DFT results

We ran DFT-PBEsol on Ga2 Mg6 N1 (space group Fm-3m, No. 225) and found that its cell volume V (Z = 4) is 630.6 Å³.
We ran hybrid DFT (HSE06) on NbVW (space group P4/nmm) and found that its cell volume (6 atoms) is 93.14 Å³.
When Al1 Au2 B4 Si1 V8 (space group Imm2, No. 44) is calculated with hybrid DFT (HSE06), the volume of the conventional unit cell is 390.3 Å³, the number of formula units Z is 2 and the volume per atom is 12.20 Å³.
We ran DFT-PBEsol on Al5 Cu2 Ni3 (space group C2/m, No. 12) and found that its conventional cell volume is 258.9 Å³ and its number of atoms in the cell is 20.
When chalcopyrite ZnGeP2 is calculated with DFT-PBEsol, the unit cell volume (16 atoms) is 315.3 Å³.
We ran MACE-MPA-0+D3(BJ) (machine-learned potential) on Au2 O3 (space group Fdd2, No. 43) and found that its unit-cell volume (40 atoms) is 544.7 Å³.
We ran DFT-PBE on C1 Hf1 N2 Ti2 (space group Imm2, No. 44) and found that its unit-cell volume is 126.4 Å³, its number of formula units Z is 2 and its volume per atom is 10.53 Å³.
We ran DFT-PBEsol on Hf1 Zr2 (space group P6/mmm, No. 191) and found that its unit cell volume (3 atoms) is 65.47 Å³.
When spinel Co2AlO4 is calculated with DFT-PBE, the cell volume V is 561.8 Å³, the number of formula units Z is 8 and the volume per atom is 10.03 Å³.
When Ge1 Hf1 O5 Sr1 (space group C2/c, No. 15) is calculated with DFT (r2SCAN), the volume of the conventional unit cell is 447.7 Å³ and the number of atoms in the cell is 32.
We ran DFT (r2SCAN) on Ge2 La2 Nb1 Zr1 (space group Immm, No. 71) and found that its cell volume V (Z = 2) is 294.8 Å³ and its volume per atom is 24.56 Å³.
When Ag1 Rh2 Ru1 (space group P3m1, No. 156) is calculated with DFT-PBEsol, the unit-cell volume is 56.99 Å³ and the number of atoms in the cell is 4.